Calculated properties

SrMgGe2O6 (C2/c, No. 15) by r2SCAN -> quadrupole coupling size (Mg) 14.8 MHz, highest NQR line (Mg) 4.45 MHz, field gradient Vzz (Ge) -8.12 ×10²¹ V/m², field gradient's asymmetry (Ge) 0.14, quadrupole coupling size (Ge) 38.5 MHz, highest NQR line (Ge) 6.40 MHz
TiO(SO4) (C2/c), holes by r2SCAN with spin–orbit coupling (remark: The holes are so heavy that they may hop rather than move in bands, which the calculation assumes) -> Seebeck coefficient at 300 K (doping 1e+18 per cm³) 757 μV/K, Seebeck coefficient at 300 K (doping 1e+19 per cm³) 558 μV/K, Seebeck coefficient at 300 K (doping 1e+20 per cm³) 360 μV/K, Seebeck coefficient at 300 K (doping 1e+21 per cm³) 168 μV/K
Pr4TmPb3Ge (Cmc2_1, No. 36) by r2SCAN -> energy of formation -0.81 eV/atom
Pb2ZnO3 (P-3m1, No. 164) by sX-LDA -> computed band gap 0.36 eV
Sn2VI6 (C2/m, No. 12) by r2SCAN+U+rVV10 -> mean electron mass 1.20 m_e
C2/m Ta2Te3(20-1) on Fm-3m Ag(111) by r2SCAN+rVV10 -> work of separation 0.90 J/m², shortest distance across 2.80 Å, contact potential 0.33 eV
K2RaAm2O7 (I4/mmm, No. 139) by r2SCAN -> computed band gap 1.21 eV
4H-SiC/a-Si0.8Al0.2O1.63N0.18 interface by r2SCAN with hybrid band edges (remark: a learned potential made the glass; this method failed a lab check: barrier for electrons) -> electron barrier 2.227 eV